YTeS in Cm, #8
functional: DFT-PBEsol
remark: doubtful
⟨ε_∞⟩: 13.01
polarization-averaged long-wavelength refractive index: 3.607

K2Au2SeS in Pmc2_1, #26
functional: DFT-PBEsol
⟨ε_∞⟩: 4.526
polarization-averaged long-wavelength refractive index: 2.127

CsKSb2SSe3 in P1, #1
functional: r2SCAN+D3(BJ)-ATM
⟨ε_∞⟩: 5.080
polarization-averaged long-wavelength refractive index: 2.254

Au2AsPSe8 in C2
functional: r2SCAN+D3(BJ)
remark: doubtful
⟨ε_∞⟩: 11.33
polarization-averaged long-wavelength refractive index: 3.366

NaLi2AcP2 in P-3m1, #164, ε_biax = -4.5% in the (0001) plane, all other strains zero
functional: DFT-PBEsol
remark: doubtful
⟨ε_∞⟩: 11.40
polarization-averaged long-wavelength refractive index: 3.376

KRb3Ag2Sb2 in Pm
functional: DFT-r2SCAN
⟨ε_∞⟩: 6.149
polarization-averaged long-wavelength refractive index: 2.480

CdBeSSe in Pmn2_1, #31, biaxially strained by +0.8% in the (001) plane
functional: r2SCAN+D4
⟨ε_∞⟩: 5.622
polarization-averaged long-wavelength refractive index: 2.371

Ag2ScF5 in Immm, #71, external pressure of 1.5 GPa
functional: N12
⟨ε_∞⟩: 2.863
polarization-averaged long-wavelength refractive index: 1.692